With r2SCAN, we obtain for InWN3 in C2/c an enthalpy of formation of -0.2 eV/atom.

Calculations on KH in Fm-3m with r²SCAN0 yield an enthalpy of formation of -0.3 eV/atom. Experimentally, it has a formation enthalpy of -58.99 kJ/mol.

Calculations on Pb2HgUO8 in Pmmm with r2SCAN yield an enthalpy of formation of -1.6 eV/atom.

With LDA, we obtain for Nb3In in Cmmm (remark: doubtful: it includes the strain energy of another functional's geometry) an enthalpy of formation of 0.0 eV/atom.

With PBEsol, we obtain for ordered RuAl0.25Ga0.75 in Im-3m an enthalpy of formation of -0.4 eV/atom.

Calculations on Ta4MoOSe9 in R3m with r²SCAN+rVV10 yield an enthalpy of formation of -1.0 eV/atom.

With r²SCAN+rVV10, we obtain for C14H18N12NiO8 in P-1 an enthalpy of formation of -0.3 eV/atom.

Calculations on Hf3Ru2Ni in P4/mmm with HSE06 yield an enthalpy of formation of -0.8 eV/atom.